Calculated properties

CdF$_8$Hg$_3$ (Pm-3m) by r²SCAN -> energy above the ground-state hull 2 meV atom⁻¹, cohesive energy of the solid 2.62 eV per atom, crystallographic density D$_x$ 8.61 g/cm³, DFT+SOC formation energy -1.814 eV per atom
CsYSe2 (P63/mmc) by r2SCAN+rVV10 -> energy above the ground-state hull 0.0 meV atom⁻¹, cohesive energy of the solid 4.68 eV per atom, crystallographic density D$_x$ 4.94 g/cm³
C$_{10}$H$_9$Cl$_2$HgN$_3$ (P-1) by r2SCAN+rVV10 -> energy above the ground-state hull 244 meV atom⁻¹, cohesive energy of the solid 4.75 eV per atom, crystallographic density D$_x$ 2.63 g/cm³, DFT+SOC formation energy -0.117 eV per atom
PrFeGe2O7 (P21/c) by r2SCAN+U (remark: 4f levels left out) -> energy above the ground-state hull 0.0 meV atom⁻¹, crystallographic density D$_x$ 5.37 g/cm³, total magnetic moment μ$_{tot}$ excluding 4f electrons 0.00 μB per formula unit
O$_{16}$V$_9$Zn$_3$ (C2) by r2SCAN+U -> energy above the ground-state hull 6 meV atom⁻¹, crystallographic density D$_x$ 5.06 g/cm³
O$_6$PbVW (C2) by r2SCAN+U -> energy above the ground-state hull 43 meV atom⁻¹, crystallographic density D$_x$ 7.27 g/cm³
O$_6$PaSr$_2$Yb (R-3m) by r²SCAN -> energy above the ground-state hull 102 meV atom⁻¹, cohesive energy of the solid 6.32 eV per atom, crystallographic density D$_x$ 6.88 g/cm³, DFT+SOC formation energy -3.443 eV per atom
B$_4$DyMo (Pbam) by r²SCAN (remark: 4f levels left out) -> energy above the ground-state hull 0.0 meV atom⁻¹, crystallographic density D$_x$ 7.92 g/cm³